Simulation summary

| Crystal | Space group | Functional | Result |
|---|---|---|---|
| N8O16AgP7F48 | #65 | HSE06+D3 | unit cell volume (160 atoms) 2018 Å³ |
| zinc-blende GaN | F-43m | r²SCAN | conventional cell volume (Z = 4) 91.00 Å³; volume per atom 11.37 Å³ |
| Pd3CoSe6 | #148 | OFR2 | volume of the unit cell (hexagonal axes, 30 atoms) 573.1 Å³ |
| CrNaTe2 | #164 | r2SCAN+rVV10 | volume of the conventional unit cell 103.5 Å³; number of atoms in the cell 4; volume per atom 25.88 Å³ |